With r2SCAN meta-GGA, we obtain for Li2MgTiO4 (space group I-42m) an electron polaron level depth (E_CBM − ε_pol) of 1.87 eV, a self-trapping energy of the electron polaron of 0.79 eV and a self-trapping energy of a metal- or metalloid-centered electron polaron of 0.79 eV.